Calculated properties

Calculations on Zn3S2Te (P63mc) with Stillinger-Weber (force field) yield a volume of the unit cell of 274.6 Å³ and a number of formula units Z of 2. With DFT-LDA, we obtain for Pd3Te2 (R32) a volume of the unit cell (hexagonal axes) of 307.0 Å³ and a number of formula units Z of 3. Calculations on LiMgPtAs (No. 216) with GGA-PBEsol yield a volume of the unit cell (16 atoms) of 242.0 Å³ and a volume per atom of 15.13 Å³. With MACE-MPA-0 (machine-learned potential), we obtain for MoTaCN (No. 123) a volume of the unit cell of 42.12 Å³, a number of atoms in the cell of 4 and a volume per atom of 10.53 Å³. Calculations on In4AuSb5 (No. 44) with r²SCAN yield a volume of the unit cell of 679.0 Å³ and a number of formula units Z of 2. Calculations on Ir4Pt6Ni2CuAu3 (No. 1) with GGA-PBEsol yield a volume of the unit cell (Z = 1) of 230.6 Å³. With r²SCAN, we obtain for ZrOsTe (F-43m) a volume of the unit cell (Z = 4) of 253.3 Å³ and a volume per atom of 21.11 Å³. Calculations on MgAgZn2Te4 (No. 40) with SOGGA yield a volume of the unit cell of 940.0 Å³ and a number of formula units Z of 4.